Calculated properties

crystal, symmetry, method, Sr-site bond distance averaged over the first neighbor shell [Å]
TlSrFCl2, P21/m, r²SCAN+rVV10, 2.294